First-principles data

[HSE06 hybrid DFT] cubic potassium yttrium ruthenium hydride KYRuH6 in F-43m: calculated electronic band gap = 3.67 eV